DFT results

SnZnO3 (R32) by rigid-ion Morse (force field) -> cell volume (hexagonal axes, Z = 6) 334.3 Å³
IrSr2 (Fm-3m) by DFT-r2SCAN -> cell volume (Z = 4) 375.2 Å³
C8H6AgN3O2 (P2_1/c) by r²SCAN+rVV10 -> cell volume (Z = 4) 804.0 Å³
Ga2Cu3 (R-3m) by MACE-MPA-0 (machine-learned potential) -> cell volume (hexagonal axes) 203.5 Å³, number of atoms in the cell 15, volume per atom 13.57 Å³